First-principles data

cubic boron arsenide, uniaxial strain ∥ [001]: -3% | PET-MAD-S 1.6 (machine-learned potential) | lowest optical-branch frequency at the BZ center (negative for an imaginary mode) 685.3 cm⁻¹
KAlSiO4 in I-4, +3.6% biaxial strain in (110), no Poisson relaxation | r²SCAN | lowest optical-branch frequency at the BZ center (negative for an imaginary mode) 53.20 cm⁻¹ | average electronic part of the relative permittivity 2.210 | long-wavelength index of refraction (isotropic average) 1.487; vs expt.: unstrained KAlSiO4 (kalsilite, P63): refractive index 1.54 (at 589 nm, single listed value)